- FePd4 [I4/m]: r²SCAN E_above_hull 26 meV per atom, cohesive energy (E_coh) 4.34 eV atom⁻¹, N(EF) 0.82 per eV per atom, bare linear specific-heat coefficient γb 9.65 mJ/(mol K²), density 11.01 g/cm³
- CoAs2 [Pnnm]: r²SCAN E_above_hull 20 meV per atom, cohesive energy (E_coh) 3.75 eV atom⁻¹, N(EF) 0.28 per eV per atom, bare linear specific-heat coefficient γb 1.98 mJ/(mol K²), density 7.53 g/cm³ [observed: density 7.2 g/cm³ (orthorhombic)]
- Ga1 Nb2 Rh1 [Pmmm]: r²SCAN E_above_hull 76 meV per atom, cohesive energy (E_coh) 5.72 eV atom⁻¹, N(EF) 0.56 per eV per atom, bare linear specific-heat coefficient γb 5.24 mJ/(mol K²), density 9.39 g/cm³
- Sn2 Ta1 Ti5 [I4/mmm]: r²SCAN E_above_hull 69 meV per atom, cohesive energy (E_coh) 4.99 eV atom⁻¹, N(EF) 0.73 per eV per atom, bare linear specific-heat coefficient γb 13.76 mJ/(mol K²), density 7.54 g/cm³, ΔEf with SOC -0.252 eV atom⁻¹